| compound | symmetry | functional | result |
|---|---|---|---|
| CrK3Br6 | No. 14 | r2SCAN+U+rVV10 | magnetisation 0.11 T |
| Ni2CoFe3P6O24 | No. 146 | r2SCAN+U | magnetisation 0.60 T; spin polarisation at Fermi level 39 % |
| platinum pentafluoride | No. 14 | r2SCAN+rVV10 | magnetisation 0.16 T; spin polarisation at Fermi level -100 % |
| CrNiIr2 | I4/mmm | r2SCAN | magnetisation 0.11 T; spin polarisation at Fermi level 52 % |